With r2SCAN+rVV10, we obtain for C14H19NO3 (space group P21) a formation energy of -0.25 eV/atom.